Calculated properties

- monoclinic MgZn2Se2Te in Cm, #8: r²SCAN0 theoretical band gap 3.4 eV
- orthorhombic Zr4IrRhCo2 in Amm2, #38: GGA-PBEsol theoretical band gap 0.0 eV
- orthorhombic PdAsSe in Pca2_1, #29: HSE theoretical band gap 0.0 eV
- MoSi2-type Cr2Al, +2% [100] uniaxial strain, lateral dimensions fixed: HSE theoretical band gap 0.0 eV